BEEF-vdW gives F8 Mg1 O2 P1 V1 (space group Cm) a unit cell volume (26 atoms) of 386.0 Å³ and a volume per atom of 14.85 Å³. PBEsol gives BaCo2SbAs (space group I4mm) a unit cell volume (10 atoms) of 204.2 Å³ and a volume per atom of 20.42 Å³.